| Compound | Symmetry | Theory | Unit cell volume (24 atoms) [Å³] |
|---|---|---|---|
| YScInN3 | C2/m | PET-MAD-S 1.6 (machine-learned potential) | 310.3 |